Calculated properties

La2CuO4 in Cmce, -1.5% biaxial strain in the (001) plane by GGA-PBEsol => mean density of states in a window of roughly ±0.4 eV centred on E$_{F}$ 0.165 states/eV per atom, energy relative to the unstrained structure 4.379 meV per atom, mean in-plane normal stress in the tension-positive convention -3.322 GPa